Calculated properties

Within r2SCAN, ScZrPt4Ga2 [P-6m2, no. 187] is found to have a lightness (L*) of 69, a CIELAB a* of 8, a CIELAB b* (+ yellow, − blue) of -8 and a CIELAB chroma of 11.

C9H20Cl4N4O2Si [P21, no. 4] was studied in r²SCAN+rVV10, where its E_above_hull equals 410 meV/atom, its cohesive energy (E_coh) equals 4.05 eV/atom and its volumetric mass density equals 1.56 g/cm³.

Within r2SCAN, CaMgHg2Al2 [C2/m, no. 12] is found to have a lattice constant a of 7.911 Å, a unit-cell edge length b of 4.568 Å, a c lattice constant of 7.241 Å, a volumetric mass density of 6.594 g/cm³, an average nearest-neighbor distance of 2.820 Å and an average distance from Ca to its 14 nearest neighbors of 3.367 Å.

Within HSE06, Sn substituting for In in rock-salt InAs [Fm-3m] (1 in 16) is found to have a mean density of states in a window of roughly ±0.4 eV centred on EF of 0.492 states/eV per atom.

Interstitial F in Sc4HfN5 [Immm] was studied in LDA, where its binding energy for single-F insertion equals 0.38 eV, its volume change on inserting one F atom equals 11.4 Å³ and its Δμ_tot of the cell upon incorporation of a single F atom equals 0.00 μB.

Within HSE06 + SOC, GaSiTe [R-3m, no. 166] is found to have an intrinsic thermopower at 600 K with a scattering rate proportional to the density of states of 584 uV/K and an intrinsic thermopower at 900 K with a scattering rate proportional to the density of states of 421 uV/K.

Electron transport in K5Te3 [I4/m, no. 87] was studied in HSE06 + SOC, where its maximum PF/τ at room temperature equals 28 ×10¹⁰ W/(m K² s), its maximum PF/τ at 600 K equals 38 ×10¹⁰ W/(m K² s) and its maximum PF/τ at 900 K equals 44 ×10¹⁰ W/(m K² s).

Within PET-OMAD-S (machine-learned potential), FeB-type TiSi [Pnma, no. 62] is found to have an atomic volume of 14.5 Å³ per atom.

Measurements on Zr2Si (I4/mcm) find a formation enthalpy of -49.8 kcal/mol (298 K). Within optB86b-vdW, Zr2Si [I4/mcm, no. 140] is found to have a ΔEf of -0.80 eV/atom.

damiaoite (PtIn2) (+2.4% biaxial strain in (111), no Poisson relaxation) was studied in PET-OMAD-S (machine-learned potential), where its lowest q = 0 optical phonon frequency ν_opt (minus sign if imaginary) equals 118.3 1/cm.

CaMg2Al2N4 [Cm, no. 8] (300 K) was studied in r2SCAN, where its lattice thermal conductivity along the a axis equals 10 W/(m·K), its lattice thermal conductivity along [010] equals 18 W/(m·K) and its κph ∥ c equals 10 W/(m·K).

Within a dielectric-dependent hybrid + SOC, the interface of SrZrO3 with PbZrO3, coherently strained to (001)-oriented LaInO3 is found to have a valence band offset ΔEv (positive if lower in PbZrO3) of -1.298 eV, a calculated energy gap of SrZrO3 of 5.917 eV and a calculated energy gap of PbZrO3 of 3.536 eV.